r2SCAN+U predicts that Hg2Ni2SF6 (space group Fd-3m) has a mercury 5d occupation number per atom of 9.9, a VBM-referenced center of mass of the occupied Hg 5d partial DOS of -5.78 eV, a nickel 3d occupation number per atom of 8.1, a VBM-referenced center of mass of the occupied Ni 3d partial DOS of -1.80 eV, a sulfur 3p occupation number per atom of 4.8 and a VBM-referenced center of mass of the occupied S 3p partial DOS of -4.04 eV.
r²SCAN predicts that Sc3Co2Ge4 (space group C2/m) has a density of electronic states at ε_F of 0.53 per eV per atom.
r2SCAN+rVV10 gives Ca3BiN (space group P63/mmc) a mean Bader basin volume V_Bader of Ca of 15.1 Å^3, a mean Bader basin volume V_Bader of Bi of 59.5 Å^3 and a mean Bader basin volume V_Bader of N of 17.7 Å^3.
r²SCAN gives MgPd₅Si₂ (space group Immm) a real part ε_1 of the complex permittivity for 633 nm light of -4.1 and an imaginary part of the relative permittivity at 633 nm of 17.
phonons alone in r2SCAN, at 300 K gives Zr₆ZnIn₅ (space group Cmmm) an electron MFP at 300 K (r²SCAN, incl. SOC correction if any) of 6.4 nm and an intrinsic (phonon-limited) resistivity ρ_e-ph at T = 300 K (r²SCAN plus SOC correction, if any) of 22.07 μΩ cm.
r2SCAN+rVV10 with HSE06 band edges predicts that Te_Mo in CdMoTeO₆ (space group P-42₁m) (at the chemical potential limit most favorable to the defect) has an E_f(q = +2, E_F = E_VBM) of -0.98 eV, an E_f(q = 0, E_F = E_VBM) of 1.21 eV, an E_f(q = -1, E_F = E_VBM) of 4.28 eV and an E_f(q = -2, E_F = E_VBM) of 6.48 eV.
r²SCAN predicts that V₆NiRu (space group Pm-3) has a volume of 12.9 Å³ per atom.
HSE gives InBP₂ (space group P3m1) a DOS near E_F (about ±0.4 eV) of 0.048 states/eV per atom.
r²SCAN gives LaAgAl₃ (space group Cmcm) a Fermi-level DOS projected onto La 5d orbitals (per eV per La atom) of 0.71, a Fermi-level DOS projected onto La 4f orbitals (per eV per La atom) of 0.065, a Fermi-level DOS projected onto Ag 4d orbitals (per eV per Ag atom) of 0.047 and a Fermi-level DOS projected onto Al 3p orbitals (per eV per Al atom) of 0.23.
r2SCAN+U predicts that a randomly substituted solid solution of (V₀.₆₂₅Fe₀.₃₇₅)₂O₃ (space group R-3c) has a mixing energy of 6.6 meV/atom, a regular-solution interaction parameter of 0.071 eV per shared site, a crystal density of 5.02 g/cc and a unit-cell volume increase over the Vegard value of 0.1 %.
r²SCAN gives VSi₂ (space group I4/mmm) a mean Bader basin volume V_Bader of V of 9.6 Å^3 and a mean Bader basin volume V_Bader of Si of 14.0 Å^3.
r²SCAN predicts that Cu₂HgSnTe₂Se₂ (space group Fmm2) has a calculated energy band gap of 0.00 eV.
r²SCAN predicts that the (001) surface plane of Ba₄Zr₃O₁₀ (space group I4/mmm) (O-terminated, with Ba beneath, from the bulk band edges) has a surface electron affinity (EA) of 0.35 eV.
SevenNet-l3i5 (machine-learned potential) predicts that CuSnAsSe (space group R3m) (keeping the CuGeAsSe lattice) has a lowest zone-center optical phonon frequency (negative if imaginary) of 24.67 cm⁻¹.
r2SCAN+rVV10 gives Nd4S3Br6 (space group C2/c) a vib. free energy (50 K) of 24 meV/atom, a vib. free energy (100 K) of 18 meV/atom, a vib. free energy (200 K) of -7 meV/atom, a vib. free energy (298 K) of -43 meV/atom, a vib. free energy (600 K) of -199 meV/atom and a vib. free energy (1000 K) of -464 meV/atom.
r2SCAN+rVV10 with HSE06 band edges predicts that the cubic ZnS(110)/TiS₃(10-1) heterojunction has a hole barrier from ZnS into TiS₃ of -0.926 eV and an electron barrier from TiS₃ into ZnS of 1.39 eV.
r²SCAN gives a dilute La solute in B2 MnNi (space group Pm-3m) (remark: it replaces Mn) a dissolution energy at saturation of 2.63 eV and a volume difference relative to the pure host of 17.2 Å³ per solute atom.
r2SCAN+rVV10 predicts that Li₃CeTe₃ (space group R-3) has an electron effective mass m_n* (density of states) of 33 m₀, an effective density of states for electrons at T = 300 K of 4.7e+21 per cm³, an energy separation to the next conduction band of the same spin of 0.00 eV, a m*_DOS,h of 33 m₀, a N_v at 300 K of 4.7e+21 per cm³ and an E(VB) − E(VB−1) in the spin channel of the valence-band maximum of 0.79 eV.
r²SCAN gives Ge_Ga (site 1 of 4) in Ga₄Al₃P₃As₄ (space group R3m) (8.33% Ge substitution) a lattice parameter along the a axis of 3.950 Å, a unit-cell parameter c of 67.89 Å, an avg. dopant–NN distance (4 neighbors) of 2.491 Å and a relative change in mean atomic volume of 0.462 %.
r²SCAN predicts that BiGaO3 (space group Cm) (at 9 GPa) has a lattice parameter along the a axis of 5.161 Å, a b-axis length of 5.154 Å, a unit-cell parameter c of 4.493 Å, a crystal density of 9.081 g/cc, a ⟨d_NN⟩ of 1.938 Å and a shortest bond length from O to its first coordination sphere of 1.810 Å.
r²SCAN gives Cs₂TlCa₂F₇ (space group I4/mmm) an energy above the convex hull of 36 meV/atom, an atomization energy per atom of 4.54 eV per atom, a crystal density of 4.79 g/cc and a formation energy E_f calculated with spin–orbit coupling (SOC) of -3.378 eV per atom.
r2SCAN+SOC gives GaTiI₄ (space group C2/m) an orbital moment per Ti atom for M ∥ [0.30 0 1] of -0.044 Bohr magnetons and a Ti orbital moment for magnetization along the b axis of -0.054 Bohr magnetons.
r²SCAN gives ScZr₂Zn (space group P4mm) a site-resolved magnetic moment (Sc) of 0.14 Bohr magnetons.
r²SCAN gives the (110) surface plane of L21 Pd₂MnGe (Pd₂MnGe-terminated, with Pd₂MnGe beneath) a mean of the two principal surface stresses (tension positive) of 2.4 N/m.